r2SCAN+rVV10 shifted to the HSE06 gap gives TeBr2 in P1 a theoretical onset above band gap of 0.00 eV, an onset of direct absorption at 10 per μm of 2.07 eV and an efficiency of an ideal solar cell 0.5 μm thick by direct absorption of 24.4 %.
r2SCAN+rVV10 shifted to the HSE06 gap gives Cl4EuFr2 in #139 a theoretical onset above band gap of 0.41 eV, an onset of direct absorption at 10 per μm of 3.83 eV, a direct absorption at 589 nm of 0.00 per μm and an efficiency of an ideal solar cell 0.5 μm thick by direct absorption of 4.2 %.
r2SCAN+U+rVV10 shifted to the HSE06 gap predicts that Cl7Fe2Li2 in #12 has a theoretical onset above band gap of 0.00 eV, an onset of direct absorption at 10 per μm of 1.09 eV and a direct absorption at 589 nm of 0.00 per μm.
r2SCAN shifted to the HSE06 gap predicts that LiNa2Sc3Se6 in #12 has a theoretical onset above band gap of 0.74 eV, an onset of direct absorption at 10 per μm of 3.02 eV, a direct absorption at 589 nm of 0.00 per μm and an efficiency of an ideal solar cell 0.5 μm thick by direct absorption of 4.1 %.
r2SCAN+rVV10 shifted to the HSE06 gap predicts that AuNaSe3Th in #63 has a theoretical onset above band gap of 0.15 eV, an onset of direct absorption at 10 per μm of 2.99 eV, a direct absorption at 589 nm of 0.00 per μm and an efficiency of an ideal solar cell 0.5 μm thick by direct absorption of 16.9 %.
r2SCAN+rVV10 shifted to the HSE06 gap gives rhodium(III) iodide in #148 a theoretical onset above band gap of 0.13 eV, an onset of direct absorption at 10 per μm of 2.28 eV, a direct absorption at 589 nm of 0.00 per μm and an efficiency of an ideal solar cell 0.5 μm thick by direct absorption of 18.2 %.
r2SCAN shifted to the HSE06 gap+SOC predicts that GeLi2OS3Yb in #8 has a theoretical onset above band gap of 0.02 eV, an onset of direct absorption at 10 per μm of 2.22 eV, a direct absorption at 589 nm of 2.4 per μm and an efficiency of an ideal solar cell 0.5 μm thick by direct absorption of 19.7 %.
r2SCAN+U shifted to the HSE06 gap predicts that Cr2O9Sr3Ti in #5 has a theoretical onset above band gap of 0.26 eV, an onset of direct absorption at 10 per μm of 2.57 eV, a direct absorption at 589 nm of 0.00 per μm and an efficiency of an ideal solar cell 0.5 μm thick by direct absorption of 12.0 %.